[r2SCAN] Ag2 Al7 Ca1 Sr2 (space group R-3m, rhombohedral): unit cell volume (hexagonal axes, 36 atoms) = 769.3 Å³
[r2SCAN] La1 Li1 O6 Tc2 (space group R3, rhombohedral): volume of the unit cell (hexagonal axes) = 350.4 Å³, number of atoms in the cell = 30, volume per atom = 11.68 Å³